First-principles data

MnTl₂SiS₄ (I4̄2m, #121) by DFT (PBEsol) => total magnetic moment per atom 0.00 μB per atom
C₁₂H₈Cl₂MnN₄ (P2₁/c, #14) by r²SCAN+rVV10 => total magnetic moment per atom 0.00 μB per atom
ScCr2Te4 (C2/m) by rev-vdW-DF2 => total magnetic moment per atom 0.95 μB per atom
silver copper cobalt oxide (Ag₂CuCoO₄) (P2/m, #10) by r2SCAN meta-GGA => total magnetic moment per atom 0.00 μB per atom
Mn-Pd-Ag compound MnPd₄Ag₃ (I4/mmm, #139) by r2SCAN meta-GGA => total magnetic moment per atom 0.59 μB per atom
Ti-Mo-Fe compound TiMoFe₄ (F4̄3m, #216) by r2SCAN meta-GGA => total magnetic moment per atom 1.57 μB per atom
aluminum vanadium niobium oxide (AlVNb₂O₈) (Cm, #8), (001)-layered antiferromagnetic order by TM => total magnetic moment per atom 0.00 μB per atom
Mn-Rh-Al compound MnRh₄Al₃ (I4/mmm, #139) by r2SCAN meta-GGA => total magnetic moment per atom 0.58 μB per atom
MnSnSiO6 (P312) by r²SCAN+U => total magnetic moment per atom 0.00 μB per atom
zinc hafnium sulfide (ZnHf₄S₈) (F4̄3m, #216) by r²SCAN+rVV10 => total magnetic moment per atom 0.00 μB per atom
PbGeS₂ (P2₁/c, #14) by HSE06+D3 => total magnetic moment per atom 0.00 μB per atom
monoclinic GaTe (C2/m, #12) by HSE06 hybrid DFT => total magnetic moment per atom 0.00 μB per atom
Sr3(AsO4)2 (R-3m) by r²SCAN+rVV10 => total magnetic moment per atom 0.00 μB per atom
NdAlB₂O₆ (R3̄, #148) by r2SCAN meta-GGA (remark: 4f moments left out) => total magnetic moment per atom 0.00 μB per atom
lead selenide (PbSe) (Cmcm, #63) by vdW-DF-cx => total magnetic moment per atom 0.00 μB per atom
indium chromium nickel selenide (InCr₄NiSe₈) (F4̄3m, #216), under uniaxial strain of +0.75% in the [001] direction by BEEF-vdW (remark: doubtful) => total magnetic moment per atom 0.78 μB per atom